{"formula": "ZrNbO4", "sg": "I41md", "case": "(110) surface, 7.2 Å film", "xc": "r²SCAN", "density of electronic states g(E) within roughly 0.2 eV on either side of the Fermi level [states/eV per atom]": 0.244}